1. VMoP2 (space group P-3m1): GGA-PBEsol conventional cell volume (16 atoms) 216.6 Å³
2. InGaAl2N4 (space group R-3m): PET-OMAD-S (machine-learned potential) conventional cell volume (hexagonal axes, 24 atoms) 230.6 Å³
3. Zn3In2Te2 (space group R-3m): GGA-PBEsol conventional cell volume (hexagonal axes) 456.8 Å³, number of atoms in the cell 21
4. TaNbAg (space group P4/nmm): r²SCAN conventional cell volume (6 atoms) 106.1 Å³, volume per atom 17.68 Å³
5. Nb5Fe (space group Cmmm): r²SCAN conventional cell volume (12 atoms) 202.9 Å³
6. PtAuPb2 (space group P-3m1): HSE conventional cell volume (4 atoms) 95.16 Å³, volume per atom 23.79 Å³
7. CsGdHgSe3 (space group Cmcm): LDA conventional cell volume (Z = 4) 701.8 Å³, volume per atom 29.24 Å³
8. Sc3AgAl3Si2 (space group P-62m): r²SCAN conventional cell volume (Z = 1) 157.3 Å³
9. Zr3Pt (space group P6_3/mmc): GGA-PBEsol conventional cell volume (8 atoms) 156.6 Å³
10. TiPdGe (space group P-62m): GGA-PBEsol conventional cell volume 137.2 Å³, number of atoms in the cell 9, volume per atom 15.25 Å³
11. In2PAs (space group Pmn2_1): PET-OMat-S (machine-learned potential) conventional cell volume 224.1 Å³, number of atoms in the cell 8
12. neodymium oxytelluride (space group I4/mmm): GGA-PBE conventional cell volume 216.1 Å³, number of atoms in the cell 10
13. ScAu8Ag2 (space group C2/m): r²SCAN conventional cell volume 387.6 Å³, number of formula units Z 2
14. indium phosphide: GGA-PBE conventional cell volume 211.1 Å³, number of formula units Z 4
15. Y2Ag2ZrSnS8 (space group C2/m): GGA-PBEsol conventional cell volume 642.3 Å³, number of atoms in the cell 28, volume per atom 22.94 Å³
16. Zr2VB4 (space group Immm): LDA conventional cell volume 147.5 Å³, number of atoms in the cell 14
17. Ti2Ir3Sn2 (space group R3m): r²SCAN conventional cell volume (hexagonal axes, Z = 3) 364.4 Å³
18. Ti3Te4 (space group R-3m): rev-vdW-DF2 conventional cell volume (hexagonal axes) 527.1 Å³, number of formula units Z 3
19. bradaczekite (NaCu4(AsO4)3): r2SCAN+U conventional cell volume (Z = 4) 964.8 Å³
20. PbPd4Te3 (space group Imm2): r²SCAN conventional cell volume (Z = 2) 350.2 Å³
21. Th5Rh2 (space group C2/c): r²SCAN conventional cell volume 785.7 Å³, number of atoms in the cell 28
22. HFeSe2 (space group Cmcm): GGA-PBEsol conventional cell volume (16 atoms) 255.1 Å³
23. Ba2SrB2O6 (space group R-3m): LDA conventional cell volume (hexagonal axes, Z = 3) 471.6 Å³
24. IrAgNi2Al4 (space group R-3m): PET-OMat-S (machine-learned potential) conventional cell volume (hexagonal axes) 326.1 Å³, number of formula units Z 3
25. maxwellite-type NaFe(SO4)F: r2SCAN+U conventional cell volume 383.0 Å³, number of formula units Z 4
26. LaTiAs (space group P4/nmm): r²SCAN conventional cell volume (Z = 2) 136.2 Å³, volume per atom 22.69 Å³
27. TaW2BC (space group Pmc2_1): MACE-MPA-0 (machine-learned potential) conventional cell volume (Z = 2) 116.3 Å³
28. V2CO (space group I41/amd): HSE conventional cell volume (16 atoms) 144.6 Å³, volume per atom 9.036 Å³
29. SrAlSiH (space group P3m1): HSE conventional cell volume 76.08 Å³, number of formula units Z 1, volume per atom 19.02 Å³
30. CdAl2SiO6 (space group C2/c): r²SCAN conventional cell volume 463.2 Å³, number of formula units Z 4
31. AlPN2 (space group Cc): r²SCAN conventional cell volume 207.7 Å³, number of atoms in the cell 16
32. CaCu2Ga (space group P6_3/mmc): r²SCAN conventional cell volume 150.2 Å³, number of atoms in the cell 8